First-principles data

* Y2NiIr4Ge3 in P-4m2: r2SCAN Y 4d PDOS at EF (states/eV/Y atom) 0.48, Ni 3d PDOS at EF (states/eV/Ni atom) 0.93, Ir 5d PDOS at EF (states/eV/Ir atom) 0.40, Ge 4s PDOS at EF (states/eV/Ge atom) 0.053, Ge 4p PDOS at EF (states/eV/Ge atom) 0.27
* Rb2U2NpS6 in C2/m: r2SCAN+rVV10 U 6d PDOS at EF (states/eV/U atom) 0.057, U 5f PDOS at EF (states/eV/U atom) 0.59, Np 6d PDOS at EF (states/eV/Np atom) 0.069, Np 5f PDOS at EF (states/eV/Np atom) 0.041, S 3p PDOS at EF (states/eV/S atom) 0.019
* Ba5Au2 in C2/c: r2SCAN Ba 5d PDOS at EF (states/eV/Ba atom) 1.13, Au 5d PDOS at EF (states/eV/Au atom) 0.036
* FePd3Pt4 in C2/m: r2SCAN Fe 3d PDOS at EF (states/eV/Fe atom) 0.53, Pd 4d PDOS at EF (states/eV/Pd atom) 0.80, Pt 5d PDOS at EF (states/eV/Pt atom) 0.81
* MnZr4S8 in R-3m: r2SCAN Mn 3d PDOS at EF (states/eV/Mn atom) 0.17, Zr 4d PDOS at EF (states/eV/Zr atom) 0.74, S 3p PDOS at EF (states/eV/S atom) 0.088
* Sc6Fe2Zn in Immm: r2SCAN Sc 3d PDOS at EF (states/eV/Sc atom) 0.87, Fe 3d PDOS at EF (states/eV/Fe atom) 0.61, Zn 3d PDOS at EF (states/eV/Zn atom) 0.016
* Ca3Au4Zn4 in Immm: r2SCAN Ca 3d PDOS at EF (states/eV/Ca atom) 0.46, Au 5d PDOS at EF (states/eV/Au atom) 0.050, Zn 3d PDOS at EF (states/eV/Zn atom) 0.006
* Cs2NaAu2 in C2/c: r2SCAN Au 5d PDOS at EF (states/eV/Au atom) 0.016
* Ta3RuPt2 in Pmma: r2SCAN Ta 5d PDOS at EF (states/eV/Ta atom) 1.03, Ru 4d PDOS at EF (states/eV/Ru atom) 0.80, Pt 5d PDOS at EF (states/eV/Pt atom) 0.32
* Ti3AuAl2 in Cmmm: r2SCAN Ti 3d PDOS at EF (states/eV/Ti atom) 0.79, Au 5d PDOS at EF (states/eV/Au atom) 0.17, Al 3p PDOS at EF (states/eV/Al atom) 0.19
* La4Pt in I4/m: r2SCAN La 5d PDOS at EF (states/eV/La atom) 0.71, La 4f PDOS at EF (states/eV/La atom) 0.080, Pt 5d PDOS at EF (states/eV/Pt atom) 0.24
* Cu2ZrSi in Cmcm: r2SCAN Cu 3d PDOS at EF (states/eV/Cu atom) 0.086, Zr 4d PDOS at EF (states/eV/Zr atom) 0.83, Si 3p PDOS at EF (states/eV/Si atom) 0.12
* Y8PtCu2 in C2/m: r2SCAN Y 4d PDOS at EF (states/eV/Y atom) 0.80, Pt 5d PDOS at EF (states/eV/Pt atom) 0.24, Cu 3d PDOS at EF (states/eV/Cu atom) 0.066
* MgIn2Bi in P4/mmm: r2SCAN+rVV10 In 5s PDOS at EF (states/eV/In atom) 0.11, In 5p PDOS at EF (states/eV/In atom) 0.30, Bi 6s PDOS at EF (states/eV/Bi atom) 0.037, Bi 6p PDOS at EF (states/eV/Bi atom) 0.37
* Ti3Fe8Al in R3m: r2SCAN Ti 3d PDOS at EF (states/eV/Ti atom) 0.56, Fe 3d PDOS at EF (states/eV/Fe atom) 0.48, Al 3p PDOS at EF (states/eV/Al atom) 0.35
* YGa2Si in P4/mmm: r2SCAN Y 4d PDOS at EF (states/eV/Y atom) 0.36, Ga 4s PDOS at EF (states/eV/Ga atom) 0.091, Ga 4p PDOS at EF (states/eV/Ga atom) 0.28, Si 3p PDOS at EF (states/eV/Si atom) 0.29
* Sc3FeAg in P2_1/m: r2SCAN Sc 3d PDOS at EF (states/eV/Sc atom) 0.74, Fe 3d PDOS at EF (states/eV/Fe atom) 0.42, Ag 4d PDOS at EF (states/eV/Ag atom) 0.039
* SrMg3Zn2 in P6/mmm: r2SCAN Sr 4d PDOS at EF (states/eV/Sr atom) 0.80, Zn 3d PDOS at EF (states/eV/Zn atom) 0.004
* Hf5Mn4Ir in P4/mmm: r2SCAN Hf 5d PDOS at EF (states/eV/Hf atom) 0.51, Mn 3d PDOS at EF (states/eV/Mn atom) 0.79, Ir 5d PDOS at EF (states/eV/Ir atom) 0.29
* Sr6RhIr in C2/m: r2SCAN+rVV10 Sr 4d PDOS at EF (states/eV/Sr atom) 0.53, Rh 4d PDOS at EF (states/eV/Rh atom) 0.22, Ir 5d PDOS at EF (states/eV/Ir atom) 0.20
* TiCrAs2 in P-3m1: r2SCAN Ti 3d PDOS at EF (states/eV/Ti atom) 0.76, Cr 3d PDOS at EF (states/eV/Cr atom) 0.41, As 4s PDOS at EF (states/eV/As atom) 0.010, As 4p PDOS at EF (states/eV/As atom) 0.096
* Y3NiRh in P2_1/m: r2SCAN Y 4d PDOS at EF (states/eV/Y atom) 0.74, Ni 3d PDOS at EF (states/eV/Ni atom) 0.34, Rh 4d PDOS at EF (states/eV/Rh atom) 0.22
* CaAu2Al3 in C2/m: r2SCAN Ca 3d PDOS at EF (states/eV/Ca atom) 0.38, Au 5d PDOS at EF (states/eV/Au atom) 0.081, Al 3p PDOS at EF (states/eV/Al atom) 0.37
* V6Mo5Pd in Immm: r2SCAN V 3d PDOS at EF (states/eV/V atom) 0.50, Mo 4d PDOS at EF (states/eV/Mo atom) 0.38, Pd 4d PDOS at EF (states/eV/Pd atom) 0.26